Compound; Space group; Case; Method; Result
Al2BaP2; P2_1/c, monoclinic; electron carriers; HSE06+SOC; "peak τ-scaled power factor σS²/τ at room temperature 11 ×10¹⁰ W/(m K² s); peak τ-scaled power factor σS²/τ at 600 K 27 ×10¹⁰ W/(m K² s); peak τ-scaled power factor σS²/τ at 900 K 39 ×10¹⁰ W/(m K² s)"
Sn2Cd2Sb3P; C2, monoclinic; holes; HSE06+SOC; "(S²σ/τ)_max at room temperature subject to abs(S) ≥ 100 μV/K 4.4 ×10¹⁰ W/(m K² s); (S²σ/τ)_max at T = 600 K subject to abs(S) ≥ 100 μV/K 15 ×10¹⁰ W/(m K² s); (S²σ/τ)_max at T = 900 K subject to abs(S) ≥ 100 μV/K 30 ×10¹⁰ W/(m K² s)"
Be2GeSiN4; I-4, tetragonal; electron carriers; HSE06+SOC; (S²σ/τ)_max at room temperature subject to abs(S) ≥ 100 μV/K 6.5 ×10¹⁰ W/(m K² s)
orthorhombic black elemental phosphorus; -; electron carriers; HSE06+SOC; "peak τ-scaled power factor σS²/τ at room temperature 12 ×10¹⁰ W/(m K² s); peak τ-scaled power factor σS²/τ at 600 K 39 ×10¹⁰ W/(m K² s); peak τ-scaled power factor σS²/τ at 900 K 72 ×10¹⁰ W/(m K² s)"